La4PdGa12 (Im-3m) by r2SCAN => plasma frequency 3.63 eV, rms Fermi velocity 5.89 ×10⁵ m/s, resistivity times mean free path 23.3 ×10⁻¹⁶ Ω m²
K in contact with BAs (001) by r2SCAN => interface energy -0.194 J/m²
Mg3HgPo4 (I-42m), temperature: 300 by r2SCAN+rVV10 => lattice thermal conductivity along c at 300 K by the Boltzmann equation in r2SCAN 0.65 W/(m K)
Ta2VAu2 (I4/mmm) by r2SCAN => states at Fermi level with spin-orbit coupling 0.73 per eV per atom
Co3Al2Si3O12 garnet by r2SCAN+U+rVV10 => shear modulus 98 GPa, Young's modulus 250 GPa
BaYTe2 (R3m) by r2SCAN+rVV10 => nearest neighbours (Y–Te) 3.08 Å, nearest neighbours (Ba–Te) 3.41 Å
LaAuSn (P63mc), hole transport by r2SCAN with spin–orbit coupling (remark: The undoped crystal's own electrons and holes change the coefficient by 10 μV/K or more up to 10²⁰ per cm³ at 300 K, up to 10²⁰ at 600 K and up to 10²⁰ at 900 K, and the second set's often at heavier doping and lower temperature too. Those values, of which some even have their sign reversed, hang on the overlap, and on giving electrons and holes the same relaxation time. r2SCAN can close a real gap) => Seebeck coefficient at 600 K (doping 1e+18 per cm³) -14 μV/K, Seebeck coefficient at 600 K (doping 1e+19 per cm³) -12 μV/K, Seebeck coefficient at 600 K (doping 1e+20 per cm³) 13 μV/K, Seebeck coefficient at 600 K (doping 1e+21 per cm³) 47 μV/K
Ca2SiGe3O10 (P-1) by r2SCAN => mean electronic relative permittivity 3.451, long-wavelength refractive index (mean over directions) 1.858
Y2Pd2In (P4/mbm) by r2SCAN => electron phonon coupling lambda 0.39, three lowest branches share of lambda 21 %, superconducting temperature 0.16 K, superconducting temperature anisotropic 0.23 K, superconducting temperature by McMillan's formula 0.18 K, superconducting temperature by Allen and Dynes formula 0.19 K
Tb5Mg24 (I-43m) by r2SCAN => permittivity at 633 nm (ε1) -18, permittivity at 633 nm (ε2) 18
Th6Mg23 (Fm-3m) by r2SCAN (remark: without LO-TO splitting) => top optical phonon 322 cm⁻¹
hohmannite (Fe2O(SO4)2·8H2O) by r2SCAN+U+rVV10 => elastic constant (C45) 3.3 GPa, elastic constant (C46) 5.9 GPa, elastic constant (C56) -1.4 GPa
V5W2Cr2 (P-1) by r2SCAN => nearest neighbours (Cr–Cr) 2.49 Å, nearest neighbours (V–V) 2.52 Å, nearest neighbours (V–W) 2.59 Å
NdRh2P2 (P4/nmm) by r2SCAN => elastic constant (C11) 251 GPa, elastic constant (C12) 118 GPa, elastic constant (C13) 129 GPa, elastic constant (C33) 267 GPa, elastic constant (C44) 85.7 GPa, elastic constant (C66) 67.7 GPa
InAlTeO6 (P-31c) by r2SCAN => field gradient Vzz (In) -1.65 ×10²¹ V/m², field gradient's asymmetry (In) 0.00, quadrupole coupling size (In) 30.9 MHz, highest NQR line (In) 5.15 MHz, field gradient Vzz (Al) 0.55 ×10²¹ V/m², field gradient's asymmetry (Al) 0.00
Co2Mn3Fe(PO4)6 (P1) by r2SCAN+U => mean Bader basin volume (Co) 10.7 Å³, mean Bader basin volume (Mn) 6.9 Å³, mean Bader basin volume (Fe) 7.4 Å³, mean Bader basin volume (P) 2.8 Å³, mean Bader basin volume (O) 14.7 Å³
Sm-type Li by vdW-DF => density of states within about 0.2 eV of the Fermi level 0.490 states/eV per atom, mean Fermi velocity 7.748 10⁵ m/s
PdSeO3 (P21/m) by r2SCAN+rVV10 => energy of formation -0.70 eV per atom
tetragonal scheelite BiVO4, F(O) center, Δμ at the growth limit of lowest defect ΔHf by r2SCAN with HSE06 band edges (remark: further charges may be stable) => formation energy with Fermi level in mid gap -0.16 eV
C15b Laves phase MgCu4Sn by HSE06 with spin–orbit coupling => undoped conductivity over relaxation time (300 K) 440 ×10¹⁸ per Ω m s, undoped conductivity over relaxation time (600 K) 440 ×10¹⁸ per Ω m s, undoped conductivity over relaxation time (900 K) 450 ×10¹⁸ per Ω m s
cubic BaF2 (111)/monoclinic PbTi3O7 (001) by r2SCAN+rVV10 with HSE06 band edges => valence offset (film less substrate) -2.51 eV, conduction offset (film less substrate) 3.04 eV
Ba2CmO4 (Pbam) by r2SCAN => energy above hull 20 meV/atom, cohesive energy 5.70 eV/atom, density 7.58 g/cm³, net moment 0.00 μB per formula unit, formation energy with spin-orbit coupling -2.984 eV/atom
La2NiIr4Ge3 (P-4m2) by r2SCAN => states at the Fermi level 0.49 per eV per atom
C→N substitution at the TiC(111)∥4H-SiC(000-1) interface, 0.76×10¹⁴ cm⁻² by r2SCAN (remark: an idealized interface; this method failed its lab check on Si and Ge) => segregation energy (from the interior of 4H-SiC) -1.73 eV, segregation energy (from the interior of TiC) 0.62 eV, shift of the electron barrier (doped less clean) 0.00 eV